First-principles data

* VMn₂B₄ (vanadium manganese boride) in Immm: r2SCAN + SOC magnetic anisotropy constant 0.69 MJ/m³, magnetic anisotropy energy 0.12 meV per magnetic atom, magnetic hardness parameter 1.00, bound on the energy product 171 kJ/m³, spin magnetisation 0.93 T
* SrLa₂Te₃ (strontium lanthanum telluride) in Immm: r2SCAN+rVV10 plasma frequency 3.85 eV, rms Fermi velocity 6.19 ×10⁵ m/s, resistivity times mean free path 21.1 ×10⁻¹⁶ Ω m², lowest plasma frequency 3.22 eV, highest plasma frequency 4.16 eV, resistivity times mean free path along best axis 18.2 ×10⁻¹⁶ Ω m²
* amorphous Nb₀.₅₉Ti₀.₄₁O₂.₂₉₅: r2SCAN with HSE06's shift (remark: a learned potential made the glass) calculated Tauc gap 4.126 eV, refractive index at 633 nm 2.277
* Li₄CaB₂O₆ in Pnnm: r2SCAN electronic permittivity 2.61, ionic permittivity 6.49, refractive index 1.62, birefringence 0.092, reflectance below the gap 0.055, electronic polarisability 10.7 Å³ per formula unit
* Y₂Co₂In intermetallic in Immm: r2SCAN field gradient Vzz (In) 7.51 ×10²¹ V/m², field gradient's asymmetry (In) 0.23, quadrupole coupling size (In) 140 MHz, highest NQR line (In) 23.3 MHz
* SrAgNpTe₃ (strontium silver neptunium telluride) in P2₁/m: r2SCAN+rVV10 volume 32.6 Å³/atom
* LuScO3 in Pnma: r2SCAN field gradient Vzz (Lu) -23.5 ×10²¹ V/m², field gradient's asymmetry (Lu) 0.85, quadrupole coupling size (Lu) 1981 MHz, highest NQR line (Lu) 391 MHz, field gradient Vzz (Sc) 2.31 ×10²¹ V/m², field gradient's asymmetry (Sc) 0.69
* Rb2Hg2SnTe4 in C2/m, F on Te's site, site 4i at 0.49 0 0.25: HSE06 transition level above valence band (+1/-1) 0.30 eV, transition level below conduction band (+1/-1) 0.45 eV